DFT results

Crystal & Space group & Functional & Result \\
\hline
Al2BP2As & I-4m2, #119 & WC & unit cell volume 215.9 Å³; number of formula units Z 2; volume per atom 17.99 Å³ \\
Co3La2 & Cmce, #64 & GGA-PBEsol & unit cell volume 361.7 Å³; number of atoms in the cell 20; volume per atom 18.09 Å³ \\
VCuO2 & R-3m, #166 & r²SCAN & unit cell volume (hexagonal axes) 130.3 Å³; number of formula units Z 3 \\
Zn6Ir2RhMg & Cmmm, #65 & r²SCAN & unit cell volume 277.4 Å³; number of atoms in the cell 20 \\